Simulation summary

crystal, space group, theory, result
AlBN2, R3m, PET-MAD-S 1.6 (machine-learned potential), "unit cell volume (hexagonal axes, Z = 6) 195.2 Å³"
SiGe, P6_3/mmc, GGA-PBEsol, unit cell volume 70.30 Å³; number of formula units Z 2
SrPbSn2O6, I-42m, rSCAN, unit cell volume (Z = 2) 265.3 Å³
Hf2ZrNi4Bi4, I-42m, r²SCAN, unit cell volume (Z = 2) 466.4 Å³